Simulation summary

crystal & space group & theory & result & measured \\
\hline
Y4Cu3Ga & Pmm2 & r2SCAN & J$_s$ 0.005 T; spin polarization at E$_F$ -4 % & - \\
Pd$_6$NiMg & #123 & r2SCAN & J$_s$ 0.22 T & - \\
CuMnCaC & #129 & r2SCAN & J$_s$ 0.40 T; spin polarization at E$_F$ -6 % & - \\
Re$_2$NiBa$_4$O$_{12}$ & #166 & r2SCAN+U & J$_s$ 0.090 T & - \\
Mn4Co3Ru & Pmmm & r2SCAN & J$_s$ 1.86 T; spin polarization at E$_F$ 79 % & - \\
manganese monoboride (MnB) & #141 & r2SCAN & J$_s$ 1.52 T; spin polarization at E$_F$ -6 % & MnB (Pnma): saturation moment per atom = 0.96 μB (extrapolated to 0 K) \\
Sr2LuRuO6 & P21/c & r2SCAN & J$_s$ 0.00 T; lowest energy among non-FM spin configurations, referenced to FM -39 meV per magnetic atom & - \\
CoMn2Ti3(PO4)6 & P1 & r2SCAN+U & J$_s$ 0.34 T & - \\
Pt$_2$Rh$_3$B$_2$ & #12 & r2SCAN & J$_s$ 0.064 T; spin polarization at E$_F$ -11 % & - \\
Co$_9$Nb$_2$Hf & #166 & r2SCAN & J$_s$ 1.04 T; spin polarization at E$_F$ -41 % & - \\
UNiCsSe$_3$ & #63 & r2SCAN+rVV10 & J$_s$ 0.069 T; spin polarization at E$_F$ 100 % & - \\
V2(SO4)3 & C2/c & r2SCAN+U & J$_s$ 0.23 T & - \\
MgNiIr4Ga2 & P4/mmm & r2SCAN & J$_s$ 0.22 T; spin polarization at E$_F$ -21 % & - \\
Ca5Si3F & I4/mcm & r2SCAN & J$_s$ 0.053 T; spin polarization at E$_F$ -52 % & - \\
VHfCe$_2$N$_5$ & #36 & r2SCAN & J$_s$ 0.18 T; spin polarization at E$_F$ 85 % & - \\
Ru$_2$FeV$_3$ & #123 & r2SCAN & J$_s$ 0.10 T; spin polarization at E$_F$ -10 % & - \\
Mn$_3$V$_{17}$Si$_{12}$ & #38 & r2SCAN & J$_s$ 0.14 T; spin polarization at E$_F$ 11 % & - \\
Y12Ni6Au & Im-3 & r2SCAN & J$_s$ 0.080 T; spin polarization at E$_F$ -22 % & - \\
GaBa$_4$O & #31 & r2SCAN & J$_s$ 0.055 T; spin polarization at E$_F$ 60 % & - \\
InY$_3$ & #194 & r2SCAN & J$_s$ 0.18 T; spin polarization at E$_F$ 63 % & - \\
Ce$_4$O$_4$Br$_3$Cl & #38 & r2SCAN+rVV10 & J$_s$ 0.19 T & - \\
Mn$_3$Pb$_5$Cl$_{16}$ & #8 & r2SCAN+U+rVV10 & J$_s$ 0.083 T & - \\
KGdAu2Sb2 & P-3m1 & r2SCAN+rVV10 & J$_s$ 0.50 T; spin polarization at E$_F$ 48 % & - \\
Bi12NiO20 & I23 & r2SCAN & J$_s$ 0.088 T; spin polarization at E$_F$ -100 % & - \\